Computed values

When rhombohedral V2MoN3 (space group R32) is calculated with HSE12s, the lowest optical phonon at the zone centre (negative if imaginary) is 324.9 cm⁻¹. We ran r2SCAN+rVV10 on rhombohedral InHfSe2 (space group R3m) and found that its width of hyperbolic range is 0.17 eV and its mean interband ε2 from 800 to 2500 nm is 17. We ran HSE06 on a neutral Cu-site vacancy (V(Cu)) (site 3 of 4) in triclinic Mg3YCu8 (space group P1) (supercell of 36 atoms) and found that its density of states within about 0.4 eV of the Fermi level is 0.376 states/eV per atom. We ran r²SCAN on tetragonal Li2CaNbF8 (space group I-4) and found that its other spins edge below the valence band top is 4.62 eV and its other spins edge above the conduction band bottom is 0.61 eV. We ran r²SCAN on tetragonal RhPdBi (space group P4/nmm) and found that its computed band gap is 0.00 eV. We ran r²SCAN on tetragonal YZn11 (space group I4_1/amd) and found that its nearest neighbours (Zn–Zn) is 2.54 Å and its nearest neighbours (Y–Zn) is 3.21 Å. When electrons as charge carriers in monoclinic Lu(OH)2Cl (space group P2_1/m) is calculated with HSE06 + spin-orbit coupling, the Seebeck coefficient at 900 K (doping 1e+18 per cm³) is -646 μV/K, the Seebeck coefficient at 900 K (doping 1e+19 per cm³) is -449 μV/K, the Seebeck coefficient at 900 K (doping 1e+20 per cm³) is -257 μV/K and the Seebeck coefficient at 900 K (doping 1e+21 per cm³) is -104 μV/K. When Pd6Cu (space group R-3) is calculated with HSE06, the density of states within about 0.2 eV of the Fermi level is 1.143 states/eV per atom, the elastic constant C11 is 232.8 GPa, the elastic constant C12 is 138.7 GPa, the elastic constant C13 is 126.0 GPa, the elastic constant C33 is 257.1 GPa and the elastic constant C44 is -28.45 GPa. When NiRh4ZnAl2 (space group P4/mmm) is calculated with r2SCAN + spin-orbit coupling, the spin magnetisation is 0.26 T. When monoclinic Na2Y2O(BO3)2 (space group P2_1/c) (at T = 300 K) is calculated with r²SCAN, the median free path (heat carriers) is 11 nm, the median speed (heat carriers) is 3.1 km/s and the median lifetime (heat carriers) is 3.2 ps. We ran r2SCAN+U on monoclinic Li4Ni5Co3O16 (space group Cm) and found that its computed least direct gap is 0.93 eV. When tetragonal MnPt5Cu2 (space group I4/mmm) is calculated with r2SCAN + spin-orbit coupling, the magnetic anisotropy constant is 5.16 MJ/m³, the magnetic anisotropy energy is 3.7 meV per magnetic atom, the magnetic anisotropy field is 23 T, the magnetic hardness parameter is 4.61, the bound on the energy product is 61 kJ/m³ and the spin magnetisation is 0.55 T. We ran r²SCAN on B2 TaRu and found that its wavelength (dip in reflectance) is 650 nm and its reflectance (dip in reflectance) is 41 %. We ran r²SCAN on orthorhombic BaLaSn2 (space group Cmcm) and found that its shear modulus is 25.8 GPa, its Young's modulus is 63.7 GPa, its Poisson ratio is 0.23, its density is 5.89 g/cm³, its hydrostatic bulk modulus is 39.1 GPa and its universal anisotropy index is 0.30. When rhombohedral KIrSe2 (space group R-3m) is calculated with G0W0 with spin-orbit coupling, the computed band gap is 1.72 eV. When Pt3In2Ge (space group Cmcm) is calculated with r²SCAN, the permittivity at 633 nm (ε1) is -4.9 and the permittivity at 633 nm (ε2) is 12. We ran r2SCAN + spin-orbit coupling on electrons as charge carriers in monoclinic AgPSe3 (space group C2/m) (remark: The undoped crystal's own electrons and holes change the coefficient by 10 μV/K or more up to 10¹⁹ per cm³ at 900 K, and the second set's often at heavier doping and lower temperature too. Those values hang on the gap, and on giving electrons and holes the same relaxation time. r2SCAN usually makes a gap too narrow. HSE06 gives these bands a gap of 1.53 eV) and found that its Seebeck coefficient at 600 K (doping 1e+18 per cm³) is -686 μV/K, its Seebeck coefficient at 600 K (doping 1e+19 per cm³) is -489 μV/K, its Seebeck coefficient at 600 K (doping 1e+20 per cm³) is -297 μV/K and its Seebeck coefficient at 600 K (doping 1e+21 per cm³) is -126 μV/K. We ran r2SCAN with HSE06 band edges on crystalline Hf3ZrN4 deposited on a-Al2O3, with 7 O/nm² at the interface (remark: a learned potential made the glass; doubtful) and found that its hole barrier is 3.822 eV. When tetragonal Sc2Ti2SbAs (space group I4mm) is calculated with r²SCAN, the computed band gap with spin-orbit coupling is 0.00 eV. When non-crystalline Ge0.18As0.27Se0.55 is calculated with r2SCAN+rVV10 (remark: a learned potential made the glass), the harmonic heat capacity (100 K) is 0.219 J/(g K), the harmonic heat capacity (150 K) is 0.265 J/(g K), the harmonic heat capacity (200 K) is 0.288 J/(g K), the harmonic heat capacity (250 K) is 0.300 J/(g K), the harmonic heat capacity (300 K) is 0.307 J/(g K) and the harmonic heat capacity (400 K) is 0.315 J/(g K). When SrSn2Se3 (space group Immm) (+2.4% uniaxial strain along [010], other dimensions held) is calculated with mBJ, the computed band gap is 0.98 eV. When Fr2KPuBr6 (space group Fm-3m) is calculated with r2SCAN+rVV10, the formation energy is -1.99 eV/atom. We ran r²SCAN on orthorhombic GaPu3S6 (space group Cmc2_1) and found that its nearest neighbours (Ga–S) is 2.27 Å and its nearest neighbours (Pu–S) is 2.72 Å. When tetragonal YAgO (space group P4/nmm) is calculated with r²SCAN, the unscreened plasma energy of free electrons is 1.58 eV, the least unscreened plasma energy over polarisations is 0.64 eV, the lowest plasmon is 12.77 eV, the plasmonic quality −ε1/ε2 at 633 nm is 0.05, the sunlight absorbed by an opaque piece is 44 % and the daylight through a 10 nm film is 49 %. We ran r2SCAN+rVV10 on a CrB-type tantalum monoboride(001) slab and found that its surface energy is 3.97 J/m2. When monoclinic Sc2GeO5 (space group C2/c) is calculated with r²SCAN, the bulk over shear modulus is 2.28, the longitudinal sound speed is 7.84 km/s, the transverse sound speed is 4.12 km/s, the mean sound speed is 4.61 km/s, the Debye temperature is 588 K and the minimum lattice thermal conductivity is 1.6 W/(m K). When GeAs2Te4 (space group R-3m) (-1% uniaxial strain along [11-20]) is calculated with rev-vdW-DF2 (remark: doubtful: the gap is so narrow that the bands may be crossed or inverted), the computed smallest direct gap is 0.227 eV. We ran r²SCAN on monoclinic C7H7BrO (space group P2_1) and found that its r2SCAN gap without the coupling is 3.77 eV. We ran r²SCAN on a rhombohedral Y2Fe12Co5(10-10) slab (space group R-3m) and found that its work function is 3.81 eV. When tetragonal Eu2H2BrCl (space group P4mm) is calculated with r²SCAN, the energy above hull is 6 meV/atom, the cohesive energy is 3.61 eV/atom and the density is 5.89 g/cm³. We ran HSE06 on F on S's site in CuPdSbS3 (space group P212121) (site 4a at 0.22 0.13 0.91) and found that its transition level above valence band (+1/0) is 0.77 eV, its transition level below conduction band (+1/0) is 0.58 eV, its transition level above valence band (0/-1) is 0.91 eV and its transition level below conduction band (0/-1) is 0.43 eV. When monoclinic Ba6IrO2 (space group C2/m) is calculated with r2SCAN+rVV10, the mean Bader charge (Ba) is 0.83 e, the mean Bader charge (Ir) is -2.04 e and the mean Bader charge (O) is -1.47 e.